First-principles data

r2SCAN+rVV10 run on cobalt chloride (CoCl2) (No. 205) finished: magnetic moment = 0.00 μB/atom
DFT (r2SCAN) run on copper oxychloride (Cu2(OH)3Cl) (No. 12) finished: magnetic moment = 0.00 μB/atom
r2SCAN+U run on B-tantalum pentoxide (No. 15) finished: magnetic moment = 0.00 μB/atom
vdW-DF-cx run on LuTlSe2 (No. 194) finished: magnetic moment = 0.00 μB/atom
r2SCAN+rVV10 run on Ni2SrGe (No. 194) finished: magnetic moment = 0.00 μB/atom
r2SCAN+rVV10 run on CdZnTe2 (R3m) finished: magnetic moment = 0.00 μB/atom
r2SCAN+rVV10 run on RuKAs (No. 129) finished: magnetic moment = 0.00 μB/atom
DFT (r2SCAN) run on SnRh5Ru2 (No. 123) finished: magnetic moment = 0.00 μB/atom